Calculated properties

## orthorhombic SrPd<sub>6</sub>Si<sub>6</sub> (Ibam)
DFT (r2SCAN) results
shortest Pd–Si bond length: 2.42 angstrom
shortest Sr–Pd bond length: 3.25 angstrom

## monoclinic Li<sub>3</sub>Lu(BO<sub>3</sub>)<sub>2</sub> (P2<sub>1</sub>/c)
DFT (r2SCAN) results
shortest B–O bond length: 1.37 angstrom
shortest Li–O bond length: 1.89 angstrom
shortest Lu–O bond length: 2.20 angstrom

## orthorhombic Y<sub>3</sub>Mg<sub>9</sub>Rh<sub>2</sub> (Immm)
DFT (r2SCAN) results
shortest Mg–Rh bond length: 2.72 angstrom
shortest Y–Rh bond length: 2.81 angstrom
shortest Mg–Mg distance: 2.82 angstrom
shortest Y–Mg bond length: 3.27 angstrom

## KYbSe2 (R-3m)
r²SCAN+rVV10 results
shortest Yb–Se bond length: 2.85 angstrom
shortest K–Se bond length: 3.27 angstrom